Computed values

Compound	Symmetry	Functional	Unit cell volume [Å³]	Number of formula units Z
scheelite-type barium tungsten oxide	I4₁/a, no. 88	vdW-DF-cx	397.7	4